Computed values

Within r2SCAN+rVV10 with HSE06 band edges, a Sm atom occupying a Sr lattice site (SmSr) in Sr3AlP3 in Cmce (site 8f at 0 0.17 0.15, in the growth that favours it most) is found to have an energy of formation for net charge +1 with the electron chemical potential at the VBM of -0.50 eV and an energy of formation for net charge 0 with the electron chemical potential at the VBM of 1.26 eV.

The Cu self-interstitial (Cu_i) in CuAlBr4 in P-42c (in equilibrium with the phases into which the crystal would decompose) was studied in r2SCAN+rVV10 with HSE06 band edges, where its energy of formation for net charge +1 with the electron chemical potential at the VBM equals -0.24 eV, its energy of formation for net charge 0 with the electron chemical potential at the VBM equals 2.56 eV and its energy of formation for net charge -1 with the electron chemical potential at the VBM equals 5.05 eV.

A La atom occupying a Ba lattice site (LaBa) in BaTeS3 in Pnma (in the growth that favours it most) was studied in r2SCAN+rVV10 with HSE06 band edges (remark: further charges may be stable), where its energy of formation for net charge +1 with the electron chemical potential at the VBM equals -0.43 eV and its energy of formation for net charge -1 with the electron chemical potential at the VBM equals 3.15 eV.

Ge vacancy in Cd2GeSiP4 in I-4 (in the growth that favours it most) was studied in r2SCAN with HSE06 band edges, where its energy of formation for net charge -4 with the electron chemical potential at the VBM equals 8.82 eV.